Computed values

## Ta2PdSe6 (space group C2/m)
r²SCAN with spin–orbit coupling results
remark: The undoped crystal's own electrons and holes change the coefficient by 10 μV/K or more up to 10²⁰ per cm³ at 300 K, up to 10²⁰ at 600 K and up to 10²¹ at 900 K, and the second set's often at heavier doping and lower temperature too. Those values, of which some even have their sign reversed, hang on the overlap, and on giving electrons and holes the same relaxation time. r2SCAN can close a real gap
intrinsic conductivity normalised by the scattering time τ along the axis of highest σ at 300 K: 130 ×10¹⁸ per Ω m s
intrinsic conductivity normalised by the scattering time τ along the axis of highest σ at 600 K: 130 ×10¹⁸ per Ω m s
intrinsic conductivity normalised by the scattering time τ along the axis of highest σ at 900 K: 140 ×10¹⁸ per Ω m s
second-largest eigenvalue of the σ/τ tensor at zero doping and 300 K: 16 ×10¹⁸ per Ω m s
second-largest eigenvalue of the σ/τ tensor at zero doping and 600 K: 16 ×10¹⁸ per Ω m s
second-largest eigenvalue of the σ/τ tensor at zero doping and 900 K: 15 ×10¹⁸ per Ω m s